DFT results

Task: estimate the r2SCAN+rVV10 result for Cs2MgMnCl6 in #225.
Answer: volume of the unit cell 1034 Å³ and number of formula units Z 4

Task: estimate the MACE-MPA-0 (machine-learned potential) result for Mn3FePd2Ni6 in #25.
Answer: unit cell volume 150.2 Å³, number of formula units Z 1 and volume per atom 12.51 Å³

Q: What does r²SCAN give for AcAlO3 in Pm-3m?
A: The cell volume V is 57.55 Å³ and the number of formula units Z is 1.

Q: What does HSE06 give for AgCNTe in #8?
A: The volume of the conventional unit cell (Z = 2) is 241.3 Å³.

Task: estimate the r²SCAN result for TlY2F7 in #65.
Answer: cell volume (20 atoms) 344.0 Å³

Q: What does rigid-ion Morse (force field) give for Si2GeO6 in #21?
A: The conventional cell volume (18 atoms) is 268.0 Å³.

Q: What does PBEsol give for Sr3CaPt2Pd in #160?
A: The unit cell volume (hexagonal axes, 21 atoms) is 552.4 Å³.

Q: What does r2SCAN+rVV10 give for PdGaS3 in Pnnm?
A: The unit cell volume (Z = 4) is 438.6 Å³.